With r2SCAN, we obtain for TaNi₂B₄ (Immm) an abs(CQ) for Ni of 14.1 MHz and a frequency of the uppermost Ni NQR line of 7.54 MHz.
Calculations on TiTcIrSn (F-43m) with r2SCAN yield a mean atomic volume of 15.7 Å3/atom.
With r2SCAN, we obtain for the BeSnAsP(001) surface (Cc) (outermost layer half a layer of AsP, subsurface BeSn, from the bulk band edges) an E_vac − E_VBM of 5.31 eV.
Calculations on HfSnPtTe₆ (Cm) with r2SCAN yield an average nearest-neighbor distance at the 6-coordinate Hf site of 2.899 Å.
With r2SCAN, we obtain for GaAl2As3 (Immm) a frequency of the lowest Γ-point optical mode (negative values denote imaginary frequencies) of 68.46 cm^-1.
Calculations on the C2/c yttrium orthosilicate (10-1)/P-4m2 HgCdTe₂(001) [zincblende (100)] interface with r2SCAN+rVV10 yield a work of separation per unit area of 0.47 J m-2, a shortest nearest-neighbour distance across the interface of 2.54 Å and an interfacial dipole of 0.23 eV.
Calculations on CaScIn₂ (P4/mmm) with r2SCAN yield an electric field gradient Vzz at Sc of -1.03 ×10²¹ V/m², a scandium electric field gradient (EFG) asymmetry parameter of 0.00, an abs(CQ) for Sc of 5.48 MHz, a frequency of the uppermost Sc NQR line of 1.17 MHz, an electric field gradient Vzz at Ca of -0.20 ×10²¹ V/m² and a calcium electric field gradient (EFG) asymmetry parameter of 0.00.
With r2SCAN, we obtain for In (Fm-3m) an average atomic basin volume of indium from Bader analysis of 26.2 Å^3.
With r2SCAN, we obtain for Ca₃CuIrO₆ (C2/c) (absolute temperature 600 K) a median phonon MFP for thermal transport of 8.8 nm, a median group speed of heat-conducting phonon modes of 2.9 km s⁻¹ and a τ_median of heat-conducting phonons of 2.3 ps.
Calculations on ordered ZnS₀.₅Se₀.₂₅Te₀.₂₅ (Pm) (uniaxial [100] strain of +1.6%) with PBEsol (remark: doubtful) yield a static dielectric constant ε0 of 10.2.
Calculations on holes in CaCu₂O₂ (I4₁/amd) with r2SCAN + SOC yield a Seebeck coefficient at 300 K and a carrier concentration of 1e+18 cm⁻³ of 630 μV/K, a Seebeck coefficient at 300 K and a carrier concentration of 1e+19 cm⁻³ of 433 μV/K, a Seebeck coefficient at 300 K and a carrier concentration of 1e+20 cm⁻³ of 241 μV/K and a Seebeck coefficient at 300 K and a carrier concentration of 1e+21 cm⁻³ of 87 μV/K.
With r2SCAN+U+rVV10, we obtain for InTi₂Br₈ (C2/m) a minimum Ti–Br interatomic distance of 2.36 Å and a minimum In–Br interatomic distance of 2.92 Å.
Calculations on NH4AlF4 (P42/mbc) with r2SCAN+rVV10 (remark: without LO-TO splitting) yield a top zone-centre optical mode of 3361 cm^-1.
With r2SCAN shifted to the HSE06 gap, we obtain for Bi₂CuTiO₆ (P2₁/c) a refractive index at 589 nm nearly normal to the ab plane of 2.52, a refractive index for 589 nm light polarised parallel to the b-axis of 2.63 and an index of refraction at 589 nm along a principal axis tilted 8° from a of 2.68.
Calculations on STAS (Sr₃Al₃TaSi₂O₁₄) with r2SCAN yield an E_f of -3.32 eV per atom.
Calculations on GeH3Cl (Cmc21) (at 1 GPa) with r2SCAN+D3(BJ)-ATM yield an average electron effective mass of 0.53 m_e.
Calculations on Hf₅Ru₆Sn (Immm) with r2SCAN yield a real part of the dielectric function at 633 nm of 12 and an ε2 at 633 nm of 20.
Calculations on Cu2SeBr3 (C2/m) with r2SCAN+rVV10 yield a mean atoms-in-molecules (AIM) charge on Cu of 0.63 e, a mean atoms-in-molecules (AIM) charge on Se of -0.02 e and a mean atoms-in-molecules (AIM) charge on Br of -0.41 e.
With r2SCAN+U, we obtain for Bi₂₅FeO₄₀ (P23) an average electron effective mass of 23.00 m_e.
With r2SCAN+rVV10, we obtain for K₂CaThSe₄ (P2/m) a F_vib(50 K) of 23 meV per atom, a F_vib(100 K) of 18 meV per atom, a F_vib(200 K) of -7 meV per atom, a F_vib(298 K) of -42 meV per atom, a F_vib(600 K) of -195 meV per atom and a F_vib(1000 K) of -458 meV per atom.
With r2SCAN+U+rVV10, we obtain for ZnMn3O7 (R-3) a bulk modulus of 120 GPa.
With r2SCAN+rVV10, we obtain for Zn₀.₅Ge₀.₂₆Si₀.₂₄O₁.₅ glass (remark: a learned potential made the glass; this method failed its lab check; its conductivities tend to be low) an Allen–Feldman (AF) thermal conductivity at T = 300 K of 0.666 W m⁻¹ K⁻¹ and a thermal diffusivity at 300 K of 0.282 mm²/s.
With HSE12, we obtain for the AgSnCl₃(10-10) surface (R-3) (4.1 Å thick film) a calculated min. direct gap of 4.540 eV.
With HSE06, we obtain for GaAl₂P₂As (I-4m2) ((001) plane strained biaxially by +3%) a calculated min. direct gap of 2.026 eV.
Calculations on Sr₅Se₇ (P-1) with r2SCAN+rVV10 (remark: without LO-TO splitting) yield a top zone-centre optical mode of 255 cm^-1.
Calculations on Mg₆CuAu₅ (Cmmm) with r2SCAN yield a bare conduction-electron plasma energy Ep of 8.00 eV, a minimum unscreened plasma energy over polarizations of 7.73 eV, a first (lowest) plasmon energy of 7.84 eV, a LSPR quality factor −ε′/ε″ (λ = 633 nm) of 2.0, a total solar absorptance of an opaque surface of 15 % and a VLT (10 nm film) of 23 %.
With r2SCAN, we obtain for Sc₂Ag₂In (P4/mbm) an In 5p orbital occupancy per atom of 2.7 and a band center ε_5p − EF of occupied In states of -2.36 eV.
With r2SCAN+D3(BJ), we obtain for a sheet of CuNb₂Se₆ (C2/m) (2 ML) a work function φ of 5.21 eV.
With r2SCAN, we obtain for HgV2O6 (Pbca) a shear modulus G of 47.0 GPa, an elastic modulus of 122 GPa, a Poisson's ratio (μ) of 0.30, a crystallographic density Dx of 6.26 g/cm³, a bulk modulus (K) of 96.3 GPa and an elastic anisotropy index Aᵁ of 0.64.
With r2SCAN, we obtain for FeRu₅Ga₆ (Immm) an E_f of -0.32 eV per atom.
Calculations on Nd₂MoC₂ (P4₂/mnm) with r2SCAN yield an E_f of -0.29 eV per atom.
Calculations on the Pd₅B₃(001) surface (I4/mcm) with r2SCAN yield a work function φ of 4.46 eV.